DFT results

r²SCAN run on LaIrAuAl5 (Imm2) finished: energy above hull = 53 meV/atom, cohesive energy = 4.79 eV/atom, states at Fermi level = 0.29 per eV per atom, unenhanced Sommerfeld coefficient = 5.44 mJ/(mol K²), density = 7.28 g/cm³, formation energy with spin-orbit coupling = -0.743 eV/atom
r²SCAN run on rhombohedral Zr3VSe6 (R-3) finished: energy above hull = 0.0 meV/atom, cohesive energy = 5.18 eV/atom, states at Fermi level = 0.40 per eV per atom, unenhanced Sommerfeld coefficient = 9.3 mJ/(mol K²), density = 5.78 g/cm³
r²SCAN run on monoclinic Nb2NiS4 (C2/m) finished: energy above hull = 88 meV/atom, cohesive energy = 5.24 eV/atom, states at Fermi level = 0.49 per eV per atom, unenhanced Sommerfeld coefficient = 7.98 mJ/(mol K²), density = 5.25 g/cm³
r²SCAN run on monoclinic CaMg9Pd3 (C2/m) finished: energy above hull = 38 meV/atom, cohesive energy = 2.66 eV/atom, states at Fermi level = 0.40 per eV per atom, unenhanced Sommerfeld coefficient = 12.2 mJ/(mol K²), density = 3.64 g/cm³
r²SCAN run on Ba4Nb2O9 (P63/m) finished: vibrational entropy (50 K) = 54 J/(mol K), vibrational entropy (100 K) = 142 J/(mol K), vibrational entropy (200 K) = 296 J/(mol K), vibrational entropy (298 K) = 410 J/(mol K), vibrational entropy (600 K) = 645 J/(mol K), vibrational entropy (1000 K) = 830 J/(mol K)
r²SCAN run on tetragonal SrMgRh (P4/nmm) finished: energy above hull = 30 meV/atom, cohesive energy = 3.29 eV/atom, states at Fermi level = 0.60 per eV per atom, unenhanced Sommerfeld coefficient = 4.26 mJ/(mol K²), density = 4.97 g/cm³
r²SCAN run on LaVN2 (C2) finished: energy above hull = 57 meV/atom, cohesive energy = 5.96 eV/atom, states at Fermi level = 0.24 per eV per atom, unenhanced Sommerfeld coefficient = 2.20 mJ/(mol K²), density = 6.01 g/cm³
r²SCAN run on TiNb2S4 (C2/m) finished: energy above hull = 33 meV/atom, cohesive energy = 5.61 eV/atom, states at Fermi level = 0.32 per eV per atom, unenhanced Sommerfeld coefficient = 5.32 mJ/(mol K²), density = 4.87 g/cm³
r2SCAN+rVV10 run on rhombohedral Mn3PtTe8 (R-3m) finished: energy above hull = 36 meV/atom, cohesive energy = 3.42 eV/atom, states at Fermi level = 0.40 per eV per atom, unenhanced Sommerfeld coefficient = 11.2 mJ/(mol K²), density = 7.08 g/cm³, formation energy with spin-orbit coupling = -0.377 eV/atom
GGA-PBEsol run on orthorhombic SnHf2SiO8 (Immm) finished: lowest optical phonon at the zone centre (negative if imaginary) = 44.31 cm⁻¹, mean electronic relative permittivity = 4.471, mean linear thermal expansion coefficient at 300 K = 4.088 10⁻⁶/K, mean Grüneisen parameter at 300 K = 0.997, heat capacity at constant pressure at 300 K = 220.3 J/(mol K), entropy at 298.15 K = 206.8 J/(mol K)
r²SCAN run on calcium ferrite-type CaAl2O4 finished: vibrational entropy (50 K) = 1.4 J/(mol K), vibrational entropy (100 K) = 9.1 J/(mol K), vibrational entropy (200 K) = 46.2 J/(mol K), vibrational entropy (298 K) = 86.8 J/(mol K), vibrational entropy (600 K) = 186.2 J/(mol K), vibrational entropy (1000 K) = 270.2 J/(mol K) [experiment: CaAl2O4 (P21/c): standard entropy = 114.22 J/(mol K) (298 K)]
r²SCAN run on Sr2ScMg3Sn4 (P-4m2) finished: energy above hull = 63 meV/atom, cohesive energy = 3.11 eV/atom, states at Fermi level = 0.30 per eV per atom, unenhanced Sommerfeld coefficient = 7.0 mJ/(mol K²), density = 4.48 g/cm³, formation energy with spin-orbit coupling = -0.535 eV/atom
r²SCAN run on Zr2Zn2GaAl (P-6m2) finished: energy above hull = 12 meV/atom, cohesive energy = 3.99 eV/atom, states at Fermi level = 0.35 per eV per atom, unenhanced Sommerfeld coefficient = 4.92 mJ/(mol K²), density = 6.58 g/cm³
PBEsol+DMFT run on orthorhombic TiInSn (Cmcm) finished: electronic heat capacity coefficient γ = 6.378 mJ/(mol K²)
r²SCAN run on orthorhombic YNiCu2Ga (Imm2) finished: energy above hull = 97 meV/atom, cohesive energy = 4.20 eV/atom, states at Fermi level = 0.55 per eV per atom, unenhanced Sommerfeld coefficient = 6.50 mJ/(mol K²), density = 7.22 g/cm³
PBEsol+DMFT run on NaLiBa2Nb4O12 (I4/mmm) finished: electronic heat capacity coefficient γ = 12.18 mJ/(mol K²)
PBEsol+DMFT run on PdRu5Ge3 (Amm2) finished: electronic heat capacity coefficient γ = 24.768 mJ/(mol K²)
r²SCAN run on orthorhombic CaAgAs (Pnma) finished: vibrational entropy (50 K) = 15.9 J/(mol K), vibrational entropy (100 K) = 45.3 J/(mol K), vibrational entropy (200 K) = 89.1 J/(mol K), vibrational entropy (298 K) = 117.3 J/(mol K), vibrational entropy (600 K) = 168.6 J/(mol K), vibrational entropy (1000 K) = 206.4 J/(mol K)
r²SCAN run on Sr2Ni4Ga3Ge (P-4m2) finished: energy above hull = 81 meV/atom, cohesive energy = 3.86 eV/atom, states at Fermi level = 0.58 per eV per atom, unenhanced Sommerfeld coefficient = 13.6 mJ/(mol K²), density = 6.56 g/cm³
PBEsol+DMFT at 600 K with a fixed double counting run on hexagonal V2SiC (P6_3/mmc) finished: magnetic ions' share of the states at the poorer edge of the gap by DMFT, taken as 0 if there is no gap or a wide band sets it = 0.00 %, electronic heat capacity coefficient by DMFT = 6.48 mJ/(mol K²)
r²SCAN run on tetragonal copper metaborate (CuB2O4) (I-42d) finished: vibrational entropy (50 K) = 2.1 J/(mol K), vibrational entropy (100 K) = 11.9 J/(mol K), vibrational entropy (200 K) = 39.9 J/(mol K), vibrational entropy (298 K) = 70.7 J/(mol K), vibrational entropy (600 K) = 153.3 J/(mol K), vibrational entropy (1000 K) = 231.0 J/(mol K)
PBEsol+DMFT run on tetragonal vanadium disulfide (VS2) (P4_2/mnm) finished: electronic heat capacity coefficient γ = 9.339 mJ/(mol K²)
r2SCAN+rVV10 run on ZrTi4Te8 (R-3m) finished: energy above hull = 71 meV/atom, cohesive energy = 4.36 eV/atom, states at Fermi level = 0.44 per eV per atom, unenhanced Sommerfeld coefficient = 13.5 mJ/(mol K²), density = 6.16 g/cm³, formation energy with spin-orbit coupling = -0.836 eV/atom
PBEsol+DMFT run on monoclinic PtNi2Cu3 (Cm), (010) facet, 5.2 Å thick finished: electronic heat capacity coefficient γ = 57.462 mJ/(mol K²)